Compound	Symmetry	Theory	Bulk modulus [GPa]
NaLiY3Te2Se3	R3m	r2SCAN+rVV10	46
Ca3LaCr2Ti2O12	P1, No. 1	r2SCAN meta-GGA	194
Rh3Al16	Ccce, No. 68	r2SCAN meta-GGA	110
K2Te2	P63/mmc	r2SCAN meta-GGA	13
NdCo2Ge2	I4/mmm	r2SCAN meta-GGA	114
ScCu4Zn2	I4/mmm, No. 139	r2SCAN meta-GGA	124
La2Co2O3Se2	I4/mmm, No. 139	r2SCAN meta-GGA	90
Li2Al2SeS3	C2	r2SCAN meta-GGA	47
Ti2Ru4IrAl3	P4mm, No. 99	DFT (PBEsol)	231
Ti2TcO6	P-421m, No. 113	r2SCAN+U	239
ScMgGa4	Immm	r2SCAN meta-GGA	74
CuPdO2	P42/mmc, No. 131	r2SCAN+U	172